In2NSb [P-4m2]
functional: MACE-MPA-0 (machine-learned potential)
remark: doubtful: it relaxed to a cell whose proportions differ from the given one's by over 8%
volume of the unit cell (Z = 1): 96.65 Å³

Au2(SeO3)2(SeO4) [Cmc21]
functional: HSE06+D3
cell volume V (60 atoms): 878.4 Å³

CoPtSi (cobalt platinum silicide) [P4/nmm]
functional: r2SCAN meta-GGA
volume of the unit cell: 75.49 Å³
number of atoms in the cell: 6

NaLiV2Se4 (sodium lithium vanadium selenide) [P2/m]
functional: MACE-MPA-0 (machine-learned potential)
unit cell volume: 163.5 Å³
number of formula units Z: 1
volume per atom: 20.43 Å³

Ni2RhZnN (nickel rhodium zinc nitride) [P4/mmm]
functional: r2SCAN meta-GGA
unit-cell volume (5 atoms): 55.95 Å³

AgCuIn2Se4 [Fmm2]
functional: DFT (PBE)
conventional cell volume: 867.9 Å³
number of formula units Z: 4

Gd-Ag compound GdAg2 [I4/mmm]
functional: optB86b-vdW
conventional cell volume: 129.4 Å³
number of atoms in the cell: 6

Ta4NbC4 (tantalum niobium carbide) [I4/m]
functional: r2SCAN meta-GGA
unit cell volume (Z = 2): 218.9 Å³
volume per atom: 12.16 Å³

Sr2VInAl2S8 [P-42m]
functional: vdW-DF
unit-cell volume: 368.7 Å³
number of formula units Z: 1

magnesite (magnesium carbonate)
functional: DFT (PBEsol)
conventional cell volume (hexagonal axes): 279.4 Å³
number of formula units Z: 6
volume per atom: 9.314 Å³

MgFe2O4 [Fd-3m]
functional: r2SCAN+U
cell volume V: 607.0 Å³
number of formula units Z: 8
volume per atom: 10.84 Å³

Ta-W-Co compound TaWCo3 [Cc]
functional: EAM (force field)
remark: doubtful: it relaxed to a cell whose proportions differ from the given one's by over 8%
unit cell volume (Z = 4): 263.8 Å³
volume per atom: 13.19 Å³

Sr2HfTiN4 (strontium hafnium titanium nitride) [C2/m]
functional: revPBE
unit cell volume: 224.0 Å³
number of formula units Z: 2

Cd2ZnSe3 (cadmium zinc selenide) [P3m1]
functional: DFT (PBEsol)
cell volume (6 atoms): 157.2 Å³

B2SbAs [Cm]
functional: r2SCAN meta-GGA
cell volume: 381.1 Å³
number of formula units Z: 6

Cr8O11 (chromium oxide) [P2]
functional: r2SCAN+U
volume of the unit cell: 192.8 Å³
number of formula units Z: 1

Pd3TeSe5 [R3]
functional: MACE-MPA-0 (machine-learned potential)
volume of the unit cell (hexagonal axes): 580.9 Å³
number of formula units Z: 3

Hf4CuAl [P4/mmm]
functional: DFT (PBEsol)
unit cell volume: 113.9 Å³
number of atoms in the cell: 6
volume per atom: 18.98 Å³

La(OH)2Cl [P21/m]
functional: r2SCAN meta-GGA
volume of the unit cell (12 atoms): 160.8 Å³

NaCeP2Se6 [P21/c]
functional: BEEF-vdW
conventional cell volume: 1074 Å³
number of formula units Z: 4

HfZrGe2O8 [Imm2]
functional: DFT (PBEsol)
cell volume (24 atoms): 265.7 Å³

SnZrPb2O7 (tin zirconium lead oxide) [C2]
functional: MACE-MPA-0 (machine-learned potential)
unit cell volume (Z = 2): 324.5 Å³

sulfurous anhydride [P42/mbc]
functional: r2SCAN+D3(BJ)
unit cell volume: 334.4 Å³
number of atoms in the cell: 24

Ni3S4 [Fd-3m]
functional: MACE-MPA-0 (machine-learned potential)
unit cell volume: 849.7 Å³
number of formula units Z: 8
volume per atom: 15.17 Å³

SnGe2SeTe2 [P3m1]
functional: DFT (PBE)
volume of the conventional unit cell: 168.7 Å³
number of atoms in the cell: 6

CsAlP2Se6S [C2]
functional: r2SCAN+rVV10
volume of the conventional unit cell: 614.7 Å³
number of atoms in the cell: 22

Ni2HfSb (nickel hafnium antimonide) [P63/mmc]
functional: DFT (PBEsol)
unit cell volume (8 atoms): 122.5 Å³

MgZn5S3Te3 [P3m1]
functional: PET-OMAD-S+D3(BJ) (machine-learned potential)
cell volume: 279.1 Å³
number of atoms in the cell: 12
volume per atom: 23.26 Å³

ZrRuSi (zirconium ruthenium silicide) [P21/m]
functional: DFT (PBEsol)
unit cell volume (Z = 6): 283.9 Å³
volume per atom: 15.77 Å³

Ag2HgGeSeTe3 [P1]
functional: r2SCAN meta-GGA
cell volume (Z = 1): 245.4 Å³

In-Pb-Bi compound InPbBi [Pnma]
functional: r2SCAN+rVV10
cell volume: 365.0 Å³
number of formula units Z: 4

C [Fd-3m]
functional: DFT-LDA
unit cell volume: 44.14 Å³
number of atoms in the cell: 8